## wurtzite HgSe (space group P63mc)
r2SCAN+rVV10 results
Pugh ratio (K/G): 4.34
longitudinal acoustic velocity: 2.94 km s⁻¹
transverse sound velocity: 1.24 km s⁻¹
mean sound velocity v_m: 1.40 km s⁻¹
θ_Debye: 135 K
minimum lattice thermal conductivity: 0.32 W/mK
experiment: HgSe (zincblende, F-43m): Debye temperature 151 K (from elastic constants, low-temperature limit)

## Sr3LaMnCrO8 (space group No. 38)
r2SCAN+U results
Pugh ratio (K/G): 1.68
longitudinal acoustic velocity: 6.75 km s⁻¹
transverse sound velocity: 3.89 km s⁻¹
mean sound velocity v_m: 4.32 km s⁻¹
θ_Debye: 546 K
minimum lattice thermal conductivity: 1.5 W/mK